AgCuMnCl6 [P-31c] | r²SCAN+U | theoretical band gap E_g of the nonmetallic spin channel: 4.06 eV
CsRb4Zn3F12 [Im-3m] | DFT (r2SCAN) | theoretical band gap E_g of the nonmetallic spin channel: 5.70 eV
AuK3LiO4 [No. 15] | DFT (r2SCAN) | theoretical band gap E_g of the nonmetallic spin channel: 3.17 eV